Simulation summary

Task: estimate the r2SCAN result for monoclinic Na3MnSb2Se6 [C2/m, #12].
Answer: number of electrons in occupied 3d states per Mn atom 5.3, centroid of the occupied Mn 3d PDOS (E_F = 0) -2.85 eV, number of electrons in occupied 5s states per Sb atom 1.9, centroid of the occupied Sb 5s PDOS (E_F = 0) -8.45 eV, number of electrons in occupied 5p states per Sb atom 2.4 and number of electrons in occupied 4p states per Se atom 4.8